{"formula": "AgLi2", "sg": "P6/mmm", "xc": "PET-OMat-S (machine-learned potential)", "unit cell volume [Å³]": 48.81, "number of formula units Z": 1, "volume per atom [Å³]": 16.27}
{"formula": "Hf3Si", "sg": "Pm-3n", "xc": "PBEsol", "unit cell volume (Z = 2) [Å³]": 152.2, "volume per atom [Å³]": 19.02}